[DFT (r2SCAN)] hexagonal yttrium disilicide, single tin impurity atom: dissolution energy of tin = 1.02 eV, ΔH_sol(Sn) at saturation = 1.02 eV, misfit volume of Sn = 16.3 Å^3